Computed values

| crystal | symmetry | system | functional | stress along the uniaxial loading direction (positive for tension) [GPa] |
|---|---|---|---|---|
| In1 Ru4 Zr5 | No. 123 | uniaxial strain ∥ [100]: -2.4% | mBEEF | -5.758 |